Calculated properties

Calculations on Ti2NbV2B6 [Cmmm] with r2SCAN yield a convex hull distance ΔE_hull of 50 meV atom⁻¹, a cohesive energy of 6.58 eV per atom, a density of states at the Fermi level of 0.24 per eV per atom, a Sommerfeld constant without mass enhancement of 6.3 mJ/(mol K²) and a density of 5.60 g cm⁻³.